Simulation summary

According to r²SCAN+U and HSE06, MnLiP3O9 (P212121) has a largest longitudinal e of 0.08 C/m², a largest longitudinal d of 1.1 pC/N, a largest shear d of 2.8 pC/N, a size of hydrostatic d of 0.0 pC/N, a largest longitudinal g of 18.2 mV m/N and a largest thickness coupling k2 of 0.1 %. At the r²SCAN level, Al2Sr2GeO7 (P21) shows a largest longitudinal e of 0.23 C/m², a largest longitudinal d of 2.5 pC/N, a largest shear d of 7.1 pC/N, a size of hydrostatic d of 0.5 pC/N, a largest longitudinal g of 35.2 mV m/N and a largest thickness coupling k2 of 0.4 %. According to r²SCAN+rVV10 and r²SCAN, ordered InSe0.75S0.25 (P63mc) has a largest longitudinal e of 0.01 C/m², a largest longitudinal d of 0.4 pC/N, a largest shear d of 0.6 pC/N, a size of hydrostatic d of 0.2 pC/N, a largest longitudinal g of 5.6 mV m/N and a largest thickness coupling k2 of 0.0 %. At the r²SCAN level, Sn2Be2As3P (C2) shows a largest longitudinal e of 0.10 C/m², a largest longitudinal d of 0.8 pC/N, a largest shear d of 1.3 pC/N, a size of hydrostatic d of 0.5 pC/N, a largest longitudinal g of 6.9 mV m/N and a largest thickness coupling k2 of 0.1 %. According to r²SCAN+U and HSE06, CrLuO4 (I4122) has a largest longitudinal e of 0.00 C/m², a largest longitudinal d of 0.0 pC/N, a largest shear d of 2.3 pC/N, a size of hydrostatic d of 0.0 pC/N, a largest longitudinal g of 0.0 mV m/N and a largest thickness coupling k2 of 0.0 %. According to r²SCAN, Ca3In2O6 (Pmc21) has a largest longitudinal e of 0.98 C/m², a largest longitudinal d of 6.8 pC/N, a largest shear d of 6.9 pC/N, a size of hydrostatic d of 4.5 pC/N, a largest longitudinal g of 38.9 mV m/N and a largest thickness coupling k2 of 3.2 %. According to r²SCAN and HSE06, Cu2VO7P (Cm) has a largest longitudinal e of 0.56 C/m², a size of hydrostatic d of 6.8 pC/N, a largest thickness coupling k2 of 2.1 %, a largest clamped film e31f of 0.58 C/m² and a largest harvesting figure of 4.0 GPa. According to r²SCAN, MgBeSi2P4 (I-4) has a largest longitudinal e of 0.06 C/m², a largest longitudinal d of 0.4 pC/N, a largest shear d of 0.9 pC/N, a size of hydrostatic d of 0.0 pC/N, a largest longitudinal g of 4.9 mV m/N and a largest thickness coupling k2 of 0.0 %. At the r²SCAN level, Al4MgS7 (Pmn21) shows a largest longitudinal e of 0.38 C/m², a largest longitudinal d of 8.5 pC/N, a largest shear d of 19.4 pC/N, a size of hydrostatic d of 5.4 pC/N, a largest longitudinal g of 108 mV m/N and a largest thickness coupling k2 of 3.2 %. According to r²SCAN, hexagonal WSi2 has a largest longitudinal e of 0.00 C/m², a largest longitudinal d of 0.0 pC/N, a largest shear d of 4.9 pC/N, a size of hydrostatic d of 0.0 pC/N, a largest longitudinal g of 0.0 mV m/N and a largest thickness coupling k2 of 0.0 %.